First-principles data

Within r2SCAN+rVV10, monoclinic Na2U2SnSe6 (C2/m, no. 12) is found to have a net magnetic moment of 0.36 μB/atom.
monoclinic Ba3LaNp2O9 (Cm, no. 8) was studied in r2SCAN, where its net magnetic moment equals 0.00 μB/atom.
Within r2SCAN, monoclinic Ca2La (Cm, no. 8) is found to have a net magnetic moment of 0.00 μB/atom.
Within r2SCAN+rVV10, hexagonal ordered W0.75Mo0.25Se2 (P-6m2, no. 187) is found to have a net magnetic moment of 0.00 μB/atom.
Within r2SCAN+rVV10, Cs6AmS4 (P63mc) is found to have a net magnetic moment of 0.00 μB/atom.
Within r2SCAN, trigonal Dy2O2(O2) (P-3m1, no. 164) (remark: 4f moments left out) is found to have a net magnetic moment of 0.00 μB/atom.
Within PBEsol, hexagonal Hf2ZnN (P6_3/mmc, no. 194) is found to have a net magnetic moment of 0.00 μB/atom.
tetragonal UPd5Al2 (I4/mmm, no. 139) (+2.25% equibiaxial strain in (110)) was studied in HSE06, where its net magnetic moment equals 0.26 μB/atom.
Within r2SCAN, tetragonal ZnCr5S8 (I-4m2, no. 119) is found to have a net magnetic moment of 1.14 μB/atom.
hexagonal NiIn (P6/mmm, no. 191) (keeping the CuIn lattice) was studied in HSEsol, where its net magnetic moment equals 0.02 μB/atom.
tetragonal AgLaCoAl2 (P4/mmm, no. 123) (keeping the MgLaCoAl2 lattice) was studied in PBEsol, where its net magnetic moment equals 0.00 μB/atom.
Mn6Ge2P (P-62m) was studied in r2SCAN, where its net magnetic moment equals 1.97 μB/atom.